DFT results

| Crystal | Space group | Method | Result |
|---|---|---|---|
| Ba3CaSi2 | P21/m, #11 | optB86b-vdW | cell volume V 412.0 Å³; number of formula units Z 2 |
| calcium fluorosilicate (CaSiF6) | Cmc21, #36 | DFT (r2SCAN) | conventional cell volume 380.2 Å³; number of formula units Z 4 |
| Ca6Si2O | Fm-3m, #225 | hybrid DFT (HSE06) | unit-cell volume (36 atoms) 874.6 Å³; volume per atom 24.29 Å³ |
| Mg2TeI2 | R-3m | HSE06+D3 | cell volume (hexagonal axes) 437.1 Å³; number of atoms in the cell 15 |
| MgGaSiAs3 | C2221 | r2SCAN+rVV10 | unit cell volume 551.3 Å³; number of formula units Z 4 |
| La3LuO6 | P3m1, #156 | r2SCAN+SOC | unit cell volume 155.0 Å³; number of formula units Z 1 |
| thallium gallium diselenide (TlGaSe2) | I4/mcm, #140 | DFT (r2SCAN) | unit-cell volume (Z = 4) 427.0 Å³; volume per atom 26.69 Å³ |
| lithium metagermanate (Li2GeO3) | Imm2, #44 | MACE-MPA-0 (machine-learned potential) | conventional cell volume 133.6 Å³; number of atoms in the cell 12 |
| HfMoAl6 | P4/mmm, #123 | DFT (r2SCAN) | unit-cell volume 126.6 Å³; number of atoms in the cell 8; volume per atom 15.82 Å³ |
| ordered Mg0.5Zn0.5O | P3m1, #156 | DFT (PBE) | conventional cell volume (4 atoms) 49.11 Å³ |
| Fe3Sn | Fm-3m, #225 | DFT-LDA | cell volume (16 atoms) 202.4 Å³; volume per atom 12.65 Å³ |
| BaLaTi2N5 | P4/mmm, #123 | vdW-DF3-opt2 | conventional cell volume 127.8 Å³; number of atoms in the cell 9 |
| Janus SnSSe | P3m1 | PET-OMAD-S+D3(BJ) (machine-learned potential) | unit cell volume 66.90 Å³; number of formula units Z 1 |
| Ag12In3Sn | P4/mmm, #123 | DFT (PBEsol) | unit cell volume (Z = 1) 285.7 Å³ |
| Cd4SSe2Te | P3m1, #156 | Stillinger-Weber (force field) | volume of the unit cell 227.1 Å³; number of formula units Z 1; volume per atom 28.38 Å³ |
| Mg4SSe2Te | C2, #5 | N12 | unit-cell volume 420.4 Å³; number of formula units Z 2 |
| Al3Y3AgCuHg | P-6 | DFT (PBEsol) | unit cell volume (Z = 1) 182.6 Å³ |
| WV | Pm-3m | vdW-DF2 | unit-cell volume (2 atoms) 30.87 Å³; volume per atom 15.43 Å³ |
| AuNiSn2 | P-6m2, #187 | PET-OMat-S (machine-learned potential) | unit cell volume 162.3 Å³; number of formula units Z 2; volume per atom 20.28 Å³ |
| GaAl2As3 | Immm, #71 | DFT (r2SCAN) | unit-cell volume (Z = 2) 222.1 Å³ |
| CoAu2In3 | P3m1, #156 | DFT (PBEsol) | volume of the conventional unit cell (Z = 1) 115.8 Å³ |
| RbFeO6Cl | P312, #149 | DFT (PBEsol) | unit-cell volume 121.1 Å³; number of atoms in the cell 9; volume per atom 13.46 Å³ |
| RhAuBi4 | P4/mmm, #123 | DFT (r2SCAN) | volume of the conventional unit cell (6 atoms) 160.7 Å³ |
| Cs8In2O7 | P21/c | DFT (r2SCAN) | conventional cell volume 899.6 Å³; number of atoms in the cell 34 |